Calculated properties

BrCuO₂Sr₂ in #166
functional: r2SCAN
vibrational free energy at 50 K: 40 meV atom⁻¹
vibrational free energy at 100 K: 36 meV atom⁻¹
vibrational free energy at 200 K: 17 meV atom⁻¹
vibrational free energy at 298 K: -12 meV atom⁻¹
vibrational free energy at 600 K: -141 meV atom⁻¹
vibrational free energy at 1000 K: -371 meV atom⁻¹

F₆LuNi in #12
functional: r2SCAN+U
separation of the two highest valence bands in the VBM spin channel: 0.77 eV
energy spacing ΔE between the α- and β-spin valence-band tops: 0.81 eV

GePdU in #62
functional: r2SCAN
mean energy for a set of vacant lattice sites: 1.75 eV

B₄Ir₃La₂Rh₂ in #69
functional: r2SCAN
La-site V_zz: 21.2 ×10²¹ V/m²
η of the EFG at La: 0.87
abs(C_Q) for La: 106 MHz
highest zero-field quadrupole resonance frequency of the La nuclei: 20.8 MHz
Rh-site V_zz: 5.22 ×10²¹ V/m²

LiLaTe in P-6m2
functional: r2SCAN+rVV10
calculated electronic band gap E_g with SOC included: 0.00 eV

W2VMoC4 in R3m, on the lattice of Ti2VMoC4
functional: LDA
D(E) averaged from about 0.2 eV below to about 0.2 eV above E_F: 0.550 states/eV per atom

YMo2B6 in Immm
functional: r2SCAN
bulk modulus B: 243 GPa

Sr2P2Se6 in R-3
functional: HSE06
calculated VBM–CBM gap: 3.0 eV

Ba₂Bi₂Zn in #72, vanadium atom occupying a Zn lattice site
functional: r2SCAN+rVV10 with HSE06 band edges
trap level E_t − E_v (0/+): 0.28 eV
trap depth E_c − E_t (0/+): 0.27 eV

a-In₁₄Sb₁₀Te₇₆
functional: r2SCAN with HSE06's shift
remark: a learned potential made the glass
index of refraction at 1550 nm: 4.562

CsCr5S8 in C2/m, at 600 K
functional: r2SCAN
percentage ratio of third-order to harmonic forces under classical thermal sampling: 22
percent of heat-carrying phonon scattering due to four-phonon processes: 14
percentage contribution of tunneling to thermal conductivity: 7

K2YbMgAs2 in P-4m2
functional: r2SCAN+rVV10
ab-plane effective electron mass: 0.43 m_0
electron m* (∥ c): 0.60 m_0

C₂GeHf₄Si in #187, neutral Ge_C, 32-atom cell
functional: r2SCAN
average nearest-neighbor outward relaxation at the defect site: 0.173 Å
largest displacement of a host atom: 0.177 Å

CaMgGa2Al, (100) film, about 11 Å thick
functional: HSE06
electron work function: 3.9 eV

Ba2ZnO2Cl2 in C2/m
functional: HSE06+BSE
E_B of the lowest-lying direct exciton: 1.465 eV
optical gap (lowest bright exciton): 4.881 eV
n(589 nm) with excitonic effects: 1.919

CoRh3O6 in Pnma
functional: r2SCAN+U
cell volume per atom: 11 A^3/atom

LaSb₃Te₆ in #11, Te_Sb, site 2e at 0.95 0.25 0.69
functional: HSE06
remark: further charges may be stable
trap level E_t − E_v (-/+): 0.45 eV
trap depth E_c − E_t (-/+): 0.38 eV

As₂BaIn₂ in #10, at 300 K
functional: r2SCAN+rVV10
phonon frequency below which 50% of the heat is carried for a grain size of 100 nm: 49 cm⁻¹
phonon frequency below which 90% of the heat is carried for a grain size of 100 nm: 96 cm⁻¹

BN in #216, (O_N–V_N) defect complex
functional: r2SCAN
remark: O_N–v_N(-2) can rearrange into a lower defect; O_N–v_N(-2) has rearranged away from the named sites; O_N–v_N can rearrange into a lower defect; at or just beyond a band edge in HSE06
trap level E_t − E_v (2-/0): 5.52 eV

Sc2Ni in P-62m
functional: r2SCAN
spectral reflectance R(λ) at 450 nm: 47 %
spectral reflectance R(λ) at 550 nm: 44 %
spectral reflectance R(λ) at 633 nm: 46 %
spectral reflectance R(λ) at 650 nm: 46 %

LaGaOS2 in Pbcm, at 300 K
functional: r2SCAN
median mean free path of heat carriers: 16 nm
median v_g (heat carriers): 2.5 km/s
median phonon scattering time for heat-carrying modes: 6.6 ps

C₇H₇NO₅U (01-1) in #2, outermost layer H (out of CH), subsurface H, C, a half layer of C, H, C, O, C (out of CH) and HN, from the bulk band edges
functional: r2SCAN+rVV10
conduction band minimum below the vacuum level: 3.9 eV

LiO₂Y in #194
functional: LDA+U
average electron effective mass: 0.50 m_0

NiSn₄Y₂ in #38
functional: r2SCAN
4d orbital population per Y atom (occupied states): 2.2
centre of gravity of the occupied Y 4d states with respect to the Fermi energy: -2.27 eV
3d orbital population per Ni atom (occupied states): 9.0
centre of gravity of the occupied Ni 3d states with respect to the Fermi energy: -2.16 eV
5s orbital population per Sn atom (occupied states): 1.4
centre of gravity of the occupied Sn 5s states with respect to the Fermi energy: -7.67 eV

AgCuIn₄ in #123
functional: r2SCAN
D(E) averaged from about 0.2 eV below to about 0.2 eV above E_F: 0.334 states/eV per atom

Ge₂Rh₅Sc₂Sn in #127
functional: r2SCAN
density of electronic states at ε_F: 0.43 per eV per atom

CrMgS₄Y in #74, at 300 K
functional: r2SCAN
phonon frequency below which 50% of the heat is carried for a grain size of 100 nm: 69 cm⁻¹
phonon frequency below which 90% of the heat is carried for a grain size of 100 nm: 199 cm⁻¹

CeGeHIr in #187
functional: r2SCAN
L* value: 77
a*: 7
b*: 4
C*: 8

Ce₂PbZn₅ in #63
functional: r2SCAN
fractional change in magnetic moment per fractional change in volume: 0.55
K: 66.3 GPa

BO₆Sc₃ in #36
functional: r2SCAN
conduction-band density-of-states effective mass: 6.1 m_0
300 K effective density of conduction-band states N_C: 3.7e+20 cm^-3
energy separation between the two lowest conduction bands: 0.00 eV
hole effective mass: 1.8 m_0
m_h* (DOS): 3.7 m_0
effective DOS N_v (T = 300 K): 1.8e+20 cm^-3

AgMgSr₂ in #99
functional: PBEsol
(ρλ)_avg over directions: 21.12 10⁻¹⁶ Ω m²
ρ_0λ within the basal plane: 23.34 10⁻¹⁶ Ω m²
ρ_0 × λ (∥ c): 17.74 10⁻¹⁶ Ω m²
ν_H: 0.257
isotropic aggregate V_P: 3.289 km/s
transverse elastic wave velocity in the polycrystal: 1.882 km/s

GaO₄SiTl in #173
functional: r2SCAN
shortest Si–O distance: 1.62 Å
shortest Ga–O distance: 1.82 Å
shortest Tl–O distance: 2.95 Å